DFT results

Formula; Space group; Functional; Result
SiCO₄; Cc, no. 9; DFT (PBE); "volume of the unit cell 263.1 Å³; number of atoms in the cell 24"
WO₃; Cmcm, no. 63; DFT (r2SCAN); volume of the conventional unit cell (Z = 4) 223.5 Å³
Ag7Au; C2/m; r²SCAN+rVV10; "cell volume V (Z = 2) 271.4 Å³; volume per atom 16.96 Å³"
Mg₁₄AlSb; P-6m2, no. 187; DFT (PBE); "unit cell volume 359.6 Å³; number of formula units Z 1"
domeykite (Cu₃As); -; PET-OMAD-S (machine-learned potential); "volume of the unit cell (64 atoms) 860.7 Å³; volume per atom 13.45 Å³"
4H-AgI; P6₃mc, no. 186; PET-OMat-S+D3(BJ) (machine-learned potential); cell volume V (8 atoms) 249.4 Å³
TaWB; Cmcm, no. 63; DFT (PBEsol); conventional cell volume (Z = 4) 151.9 Å³
OsPt₄Ni₃; I4/mmm, no. 139; DFT (PBEsol); cell volume V (Z = 2) 211.6 Å³
Rh₂NiCu₅; C2/m, no. 12; DFT (PBEsol); "conventional cell volume 192.6 Å³; number of formula units Z 2"
Rh₅Pd₂; R-3m, no. 166; DFT (PBEsol); unit-cell volume (hexagonal axes, 21 atoms) 289.6 Å³
Zn3HgS4; Amm2; PET-OMAD-S (machine-learned potential); "unit-cell volume 347.3 Å³; number of atoms in the cell 16; volume per atom 21.71 Å³"
Pt₃Tl₂; P6₃/mmc, no. 194; DFT (r2SCAN); "cell volume 393.0 Å³; number of formula units Z 4"
Na2SrSn3O8; R3m; DFT (r2SCAN); "cell volume V (hexagonal axes, 42 atoms) 604.0 Å³; volume per atom 14.38 Å³"
YScInN₃; Imm2, no. 44; SevenNet-l3i5 (machine-learned potential); "cell volume V 158.3 Å³; number of formula units Z 2; volume per atom 13.19 Å³"
SnZrO3; Pm-3m; MACE-MPA-0 (machine-learned potential); "cell volume 73.43 Å³; number of formula units Z 1"
RhIn2; Fm-3m; LAK; "unit cell volume 270.0 Å³; number of atoms in the cell 12"